First-principles data

formula, space group, theory, result
orthorhombic UMgCsF₆, Imma, r²SCAN+U, volume of the conventional unit cell (36 atoms) 619.9 Å³
tetragonal LiBO₂, P4₁2₁2, r2SCAN meta-GGA, volume of the conventional unit cell (Z = 4) 115.8 Å³
tetragonal AlCo₅, P4/mmm, DFT-LDA, volume of the conventional unit cell 62.98 Å³; number of formula units Z 1; volume per atom 10.50 Å³
SiSn, I213, rev-vdW-DF2, volume of the conventional unit cell (16 atoms) 383.4 Å³
orthorhombic Ag₂Sr₂TeSBr₂, Imma, GGA-PBEsol, volume of the conventional unit cell 816.5 Å³; number of formula units Z 4
GaBNAs, Pmc21, HSE06 hybrid DFT, volume of the conventional unit cell 101.1 Å³; number of atoms in the cell 8; volume per atom 12.64 Å³
monoclinic Sn₄S₅TeSe₂, Cm, PET-OMat-S (machine-learned potential), volume of the conventional unit cell 635.5 Å³; number of atoms in the cell 24; volume per atom 26.48 Å³
rhombohedral RbAlC₂O₆, R3̄m, r²SCAN+rVV10, "volume of the conventional unit cell (hexagonal axes, 30 atoms) 348.3 Å³"
cinnabar-type HgTe, -, rev-vdW-DF2, volume of the conventional unit cell (Z = 3) 193.1 Å³
monoclinic GaInTe₃, C2/m, SevenNet-0 (machine-learned potential), volume of the conventional unit cell (Z = 4) 687.5 Å³
orthorhombic Cu₄Pd₅Sm, Cmmm, r2SCAN meta-GGA, volume of the conventional unit cell 293.8 Å³; number of formula units Z 2
rhombohedral ZrPbO₃, R3̄, r2SCAN meta-GGA, volume of the conventional unit cell (hexagonal axes) 517.3 Å³; number of atoms in the cell 30